Task: estimate the LDA+SOC result for RaCrF6 (R-3m).
Answer: total magnetic moment 2.00 μB per formula unit

Q: What does PBE give for β-tungsten oxide (W10O29)?
A: The net moment is 0.00 μB/formula unit.

Task: estimate the r2SCAN result for Cu8Sn2S9 (P1).
Answer: net moment per formula unit 0.00 μB

Q: What does HSE06 give for Hf2Ta2O9 (P1)?
A: The total spin moment is 0.00 μB/formula unit.